GaBSb2 [P-4m2] was studied in DFT-PBEsol, where its density ρ equals 5.887 g/cm3, its mean distance to the closest neighbouring atom equals 2.405 Å, its lattice parameter along the a axis equals 3.974 Å, its c equals 5.787 Å and its mean bond length between the Sb site and its 4 nearest neighbours equals 2.463 Å.
Within DFT (r2SCAN), Ti2V7Fe [P4/mmm] is found to have a density ρ of 6.10 g/cm3, a formation energy with respect to competing phases of 1 meV atom⁻¹, a cohesive energy (E_coh) of 4.72 eV per atom and a density of states at the Fermi level of 1.09 per eV per atom.
EuNbN2 [R-3m] was studied in DFT-PBE, where its density ρ equals 8.82 g/cm3, its formation energy with respect to competing phases equals -18 meV atom⁻¹, its cohesive energy (E_coh) equals 6.04 eV per atom and its density of states at the Fermi level equals 0.59 per eV per atom.
K3LuF6 [P2_1/c] was studied in DFT (r2SCAN), where its density ρ equals 3.72 g/cm3, its formation energy with respect to competing phases equals 12 meV atom⁻¹ and its cohesive energy (E_coh) equals 4.78 eV per atom.
Ac3AlS6 [Cmc21] was studied in DFT (r2SCAN), where its density ρ equals 5.23 g/cm3, its formation energy with respect to competing phases equals 5 meV atom⁻¹ and its cohesive energy (E_coh) equals 5.44 eV per atom.
Within DFT (r2SCAN), ZrB [Cmcm] is found to have a density ρ of 6.26 g/cm3, a cohesive energy (E_coh) of 6.67 eV per atom and a density of states at the Fermi level of 0.57 per eV per atom. In the lab, ZrB (NaCl type, Fm-3m) shows a density of 6.7 g/cm³ (X-ray).
Within r2SCAN+U, U2O3 (uranium(III) oxide) [P-3m1] is found to have a density ρ of 11.16 g/cm3.
Within DFT (r2SCAN), Rb2K4O3 [Immm] is found to have a density ρ of 3.02 g/cm3, a formation energy with respect to competing phases of 11 meV atom⁻¹ and a cohesive energy (E_coh) of 2.61 eV per atom.
TiPtSb [F-43m] was studied in DFT (r2SCAN), where its density ρ equals 9.99 g/cm3, its cohesive energy (E_coh) equals 5.04 eV per atom and its density of states at the Fermi level equals 0.95 per eV per atom.
Within DFT (r2SCAN), Li2BaSnS4 [I-42m] is found to have a density ρ of 3.45 g/cm3, a formation energy with respect to competing phases of -38 meV atom⁻¹ and a cohesive energy (E_coh) of 3.99 eV per atom. In the lab, it shows a density of 3.52 g/cm³ (tetragonal, calculated from X-ray cell).
NaBaN [P4/nmm] was studied in rev-vdW-DF2, where its density ρ equals 5.06 g/cm3 and its formation energy with respect to competing phases equals 285 meV atom⁻¹.
ZnRhF7 [Imma] was studied in DFT (r2SCAN), where its density ρ equals 3.82 g/cm3, its formation energy with respect to competing phases equals -6 meV atom⁻¹ and its cohesive energy (E_coh) equals 3.35 eV per atom.
KMgI3 [P63/m] was studied in r2SCAN+rVV10, where its density ρ equals 3.85 g/cm3, its formation energy with respect to competing phases equals 43 meV atom⁻¹ and its cohesive energy (E_coh) equals 2.79 eV per atom.
LaMn3Si2 [Imma] was studied in DFT-PBE, where its density ρ equals 6.33 g/cm3, its formation energy with respect to competing phases equals 83 meV atom⁻¹, its cohesive energy (E_coh) equals 4.55 eV per atom and its density of states at the Fermi level equals 0.60 per eV per atom.
Within DFT-PBE, SnSi7 [I-42m] is found to have a density ρ of 2.97 g/cm3 and a cohesive energy (E_coh) of 4.32 eV per atom.
Within DFT-PBE, DyRu2B2 [Fddd] is found to have a density ρ of 8.92 g/cm3, a formation energy with respect to competing phases of -13 meV atom⁻¹ and a density of states at the Fermi level of 0.30 per eV per atom.